First-principles data

Within r2SCAN with HSE06 band edges, F on O's site in BaCa(CO3)2 (P21/m) (site 2e at 0.64 0.25 0.51) (remark: further charges may be stable) is found to have a no-phonon line energy for hole trapping by the defect in charge state -1 of 3.40 eV, a Franck–Condon shift for hole capture at charge -1 of 1.91 eV, an average phonon energy for hole capture in charge state -1 of 93 meV, a classical energy barrier for hole capture by multiphonon emission at charge -1 of 0.29 eV, a luminescence band maximum for radiative capture of a hole by the defect with charge -1 of 1.49 eV and a luminescence band width at 300 K for capture of a hole by the defect with charge -1 of 1.02 eV.

Within r2SCAN with HSE06 band edges, the zirconium self-interstitial (Zr(i)) in ordered Hf0.875Zr0.125O2 (P-1, no. 2) (remark: further charges may be stable) is found to have a no-phonon line energy for hole trapping by the defect in charge state +3 of 2.94 eV, a Franck–Condon shift for hole capture at charge +3 of 0.87 eV, an average phonon energy for hole capture in charge state +3 of 69 meV, a Huang–Rhys factor (lower bound) for hole capture in the +3 charge state of 12.5 and a luminescence band maximum for radiative capture of a hole by the defect with charge +3 of 2.07 eV.